At the DFT (LDA) level, HF3 (P21/m) (remark: doubtful: it relaxed to a cell whose proportions differ from the given one's by over 8%) shows a unit cell volume of 73.64 Å³ and a number of formula units Z of 2.

According to GFN1-xTB (tight binding), rock-salt silver chloride (Fm-3m) has a unit cell volume of 173.7 Å³, a number of formula units Z of 4 and a volume per atom of 21.72 Å³.

At the DFT (LDA) level, Se2S (C2) shows a unit cell volume of 132.4 Å³ and a number of formula units Z of 2.

According to DFT-r2SCAN, NaMgAsO4 (I-4) has a unit cell volume (Z = 2) of 211.3 Å³.

According to DFT-PBE, In2GaSc2AlN6 (Cm) has a unit cell volume of 329.9 Å³ and a number of formula units Z of 2.

At the WC level, CsCl-type RhIn (Pm-3m) shows a unit cell volume (Z = 1) of 32.54 Å³ and a volume per atom of 16.27 Å³.

According to rSCAN, WHfSi (I4mm) has a unit cell volume (6 atoms) of 99.91 Å³.

According to DFT-PBE, PbSi5C6 (P3m1) has a unit cell volume of 140.9 Å³, a number of atoms in the cell of 12 and a volume per atom of 11.74 Å³.

At the DFT-HSE06 level, Pd3As (I-4) shows a unit cell volume (32 atoms) of 484.8 Å³.

At the vdW-DF-cx level, 2H-tantalum disulfide shows a unit cell volume of 114.2 Å³, a number of atoms in the cell of 6 and a volume per atom of 19.04 Å³.

At the DFT-PBEsol level, RuSi2 (Fm-3m) shows a unit cell volume of 179.5 Å³ and a number of atoms in the cell of 12.

According to AM05, tetragonal cesium superoxide has a unit cell volume (6 atoms) of 140.8 Å³.

According to optB88-vdW, gold(I,III) chloride (AuCl2) (Cmce) has a unit cell volume (12 atoms) of 306.9 Å³.

At the DFT-r2SCAN level, perovskite strontium stannate (Pnma) shows a unit cell volume (Z = 4) of 265.2 Å³.

At the r2SCAN+rVV10 level, BaAuSb (P63/mmc) shows a unit cell volume (Z = 2) of 184.0 Å³ and a volume per atom of 30.66 Å³.

According to DFT-r2SCAN, Cu6OF11 (P1) has a unit cell volume (18 atoms) of 201.4 Å³ and a volume per atom of 11.19 Å³.